[r2SCAN] Mo3MgS4 in P1: M_tot per f.u. = 0.00 μ_B
[r2SCAN] AlMgAgO3 in R3m: net moment per formula unit = 0.00 μB
[r2SCAN] Sn3LaSi3 in P4/nmm: net moment = 0.00 μB/formula unit
[PBE] NiFe2B in Pnma: M_tot per f.u. = 4.27 μ_B
[LDA] GaCoCrRu in F-43m (remark: other calculations of this phase find no net moment): magnetic moment = 2.03 μB per formula unit
[vdW-DF-cx] TiCoCu in P4/nmm: total spin moment = 0.40 μB/formula unit
[r2SCAN+rVV10] Y2Si2O7 in P21/m: total magnetic moment = 0.00 μB per formula unit
[MS-B86bl] Ni2MnGd2 in Immm (remark: another spin order may be lower): magnetic moment = 11.42 μB/formula unit
[HSEsol] RuNbSr2O6 in P4/mbm: M_tot per f.u. = 1.11 μ_B
[LDA] ReAg2Cl6 in R-3 (remark: other calculations of this phase find no net moment): net moment = 3.00 μB/formula unit
[r2SCAN] SnNi7O12 in R-3 (remark: another spin order may be lower): magnetic moment = 8.0 μB per formula unit
[r2SCAN+U] Mn3CdO6 in R3 (remark: the magnetic order is undecided): magnetic moment per formula unit = 11.0 μB
[r2SCAN] Cr2MoC2 in Cmcm: total magnetic moment per formula unit = 0.00 μB
[PBE] RuIr2Co2 in I4/mmm (remark: another spin order may be lower): net moment per formula unit = 3.40 μB
[r2SCAN+rVV10] ZnSO3·5H2O in P1: total spin moment = 0.00 μB per formula unit
[PBEsol] CuAu-type PtNi: net magnetic moment = 1.05 μB per formula unit